DFT results

Rb2Te [P4/nmm] was studied in HSE06, where its conventional cell volume (Z = 2) equals 288.7 Å³ and its volume per atom equals 48.11 Å³. CsClF2 [I4/mcm] was studied in r2SCAN+rVV10, where its conventional cell volume equals 356.5 Å³ and its number of atoms in the cell equals 16. CaTaO2N [Pmc2_1] was studied in r2SCAN, where its unit cell volume (Z = 4) equals 245.2 Å³ and its volume per atom equals 12.26 Å³. MnPdCuGe2 [I-4m2] was studied in PBEsol, where its unit cell volume (10 atoms) equals 153.3 Å³. Within PBEsol, RbGeCl3 [R-3] is found to have a volume of the unit cell (hexagonal axes) of 1047 Å³, a number of formula units Z of 6 and a volume per atom of 34.92 Å³. MgOsO4 [I4_1md] was studied in r2SCAN, where its cell volume (Z = 4) equals 257.3 Å³. Within PBEsol, MgBe3O4 [P6_3mc] is found to have a unit cell volume (16 atoms) of 128.4 Å³. kesterite AgCuZnSnSe4 was studied in PET-OMat-S (machine-learned potential), where its volume of the conventional unit cell (Z = 2) equals 408.0 Å³.